MgZrRuIr (F-43m, no. 216); r²SCAN; absorption of a small sphere in water (400 to 700 nm) 14 μm²/μm³; absorption of a small sphere in water (700 to 1350 nm) 5.7 μm²/μm³
RhIr3Ge4 (Pm, no. 6); r²SCAN; mean interband ε2 from 800 to 2500 nm 12
Hf2Mo (Cmcm), +2% uniaxial strain along [010], other dimensions held; MACE-MPA-0 (machine-learned potential); lowest optical phonon at the zone centre (negative if imaginary) 71.58 cm⁻¹
Fr2CaBr2Cl2 (I4/mmm, no. 139); r2SCAN+rVV10 shifted to the HSE06 gap; onset of direct absorption at 1 per μm 5.76 eV; computed onset above band gap 0.09 eV; onset of direct absorption at 10 per μm 6.58 eV; direct absorption at 589 nm 0.00 per μm; efficiency of an ideal solar cell 0.5 μm thick by direct absorption 0.0 %
Y7BiSe5 (Cmcm, no. 63); r2SCAN+rVV10; net magnetic moment 0.06 μB/atom
CaPtP (P213, no. 198), (001) slab, d_slab = 9.3 Å; r²SCAN; computed band gap 0.00 eV
Fm-3m Ni(100) contact to I-42d MgGeP2(001); r2SCAN+rVV10 with HSE06 band edges (remark: this method failed a lab check: a barrier's change between two metals on one substrate); electron barrier 1.33 eV; hole barrier 0.752 eV
CsVSeS2 (P-1, no. 2); r2SCAN+rVV10; distance to the next valence band of its spin 0.26 eV
BiNiO3 (Pm-3m, no. 221); GGA-PBEsol; formation energy -0.97 eV/atom
amorphous O-Si-N (36.4 at.% Si and 18.2 at.% N, balance O), Ni on the Si site, arithmetic mean over sites; HSE (remark: this method failed its lab check in oxides; a learned potential made the glass; HSE06 spreads holes too much in silica); transition level above valence band (0/-1) 1.01 eV; transition level below conduction band (0/-1) 4.44 eV; transition level above valence band (-1/-2) 2.78 eV; transition level below conduction band (-1/-2) 2.67 eV
Hf5Ge2Sb2 (Cmce, no. 64); r²SCAN; ratio of the second-greatest to the greatest of the three principal plasma energies 0.97; share of sunlight that a flat surface absorbs 47 %; transmittance of daylight through a film 10 nm thick 32 %; plasmonic quality −ε1/ε2 at 633 nm 0.00; reflectance at 633 nm 47 %; contrast of the reflectance between polarisations at 633 nm 8 points
CdPtGeO5 (C2/c), Cd vacancy, in equilibrium with the phases into which the crystal would decompose; r2SCAN with HSE06 band edges (remark: further charges may be stable); formation energy with Fermi level in mid gap 0.68 eV
BaGe3 (P63/mmc), (0001) surface; r²SCAN; surface energy 0.37 J/m2
Pm-3m TiRe(111) on R-3 MgTiO3(0001); r2SCAN+rVV10; shortest distance across 2.03 Å; interface dipole 1.20 eV
TaW (Fd-3m, no. 227); r²SCAN; colour CIELAB (L*) 79; colour CIELAB (a*) 0.00; colour CIELAB (b*) 2; colour CIELAB (C*) 2
stannite-type Cu2ZnGeS4, (110) slab, top layer half a layer of Cu2S2, then ZnGeS2; r²SCAN; tensile surface stress averaged over directions 0.2 N/m
NiIrZn2 (P4/mmm, no. 123); PBEsol+SOC; resistivity rise at 300 K 0.35 % per K; resistivity at 77 K 1.1 μΩ cm; resistivity of 8nm wire along best of three axes at 300 K 19 μΩ cm; current weighted mean free path at 300 K 23 nm; Drude lifetime at 300 K 31 fs; electronic thermal conductivity by Wiedemann Franz at 300 K 120 W/(m K)
RbVO(PO4) (P212121, no. 19); r2SCAN+U; mean electron effective mass 17.00 m_e
Cs2PbGeO4 (Pmmn, no. 59); r²SCAN; mean electron effective mass 1.40 m_e
CoGa3(NO2)4(NO3)16 (C2), (20-1) surface, no spin; r2SCAN+rVV10; surface energy 0.20 J/m2
MgB12C2 (C2/c, no. 15), temp. 300 K; r²SCAN; frequency below which heat is carried in 100 nm grains (50%) 272 cm-1; frequency below which heat is carried in 100 nm grains (90%) 513 cm-1
B4PAs2Sb (R3m), +1% biaxial strain in the (11-20) plane; SevenNet-l3i5 (machine-learned potential); volume 14.5 Å³/atom
CsKPaCl6 (P-31c, no. 163); r2SCAN+rVV10; mean Bader charge (Cs) 0.89 e; mean Bader charge (K) 0.89 e; mean Bader charge (Pa) 2.49 e; mean Bader charge (Cl) -0.71 e
CdZnTe2 (P-4m2), Cd 3d5/2 core level; HSE; binding energy from the valence band top 402.24 eV